Computed values

* GeClBr [Pmn21]: rVV10 (remark: without LO-TO splitting) top optical phonon 218 cm⁻¹
* Al1 Pd8 Se2 [C2/m]: r2SCAN mean Bader basin volume (Pd) 16.7 Å³, mean Bader basin volume (Al) 6.0 Å³, mean Bader basin volume (Se) 16.0 Å³
* Cl6 Fr2 In1 Y1 [Fm$\bar{3}$m]: r2SCAN+rVV10 mean Bader basin volume (Fr) 47.2 Å³, mean Bader basin volume (Y) 13.6 Å³, mean Bader basin volume (In) 27.2 Å³, mean Bader basin volume (Cl) 35.8 Å³
* C4 Ca1 Cr4 [I4/m]: r2SCAN (remark: metallic, and in good metals electrons carry most of the heat) bulk over shear modulus 1.90, longitudinal sound speed 7.95 km/s, transverse sound speed 4.42 km/s, mean sound speed 4.93 km/s, Debye temperature 664 K, minimum lattice thermal conductivity 1.9 W/(m K)
* F2 N1 P1 [Cmc2$_{1}$]: r2SCAN+rVV10 electrons per atom (filled shells, P 3p) 1.2, band centre from the valence band top (filled shells, P 3p) -6.38 eV, electrons per atom (filled shells, N 2p) 4.5, band centre from the valence band top (filled shells, N 2p) -2.52 eV, electrons per atom (filled shells, F 2p) 5.5, band centre from the valence band top (filled shells, F 2p) -5.25 eV
* Al3 Ni4 Zr2 [Cmce]: r2SCAN interband ε2 (0.5 eV) 84, interband ε2 (0.75 eV) 55, interband ε2 (1 eV) 39, interband ε2 (1.25 eV) 32, interband ε2 (1.5 eV) 27, interband ε2 (2 eV) 20
* Ba1 S5 Y2 Zn1 [I4/mcm]: r2SCAN energy of formation -2.07 eV per atom
* cubic IrP$_{3}$(100) covered by hexagonal WC(10$\bar{1}$0): r2SCAN+rVV10 with HSE06 band edges (remark: this method failed a lab check: a barrier's change between two metals on one substrate) electron barrier 0.93 eV, hole barrier -0.24 eV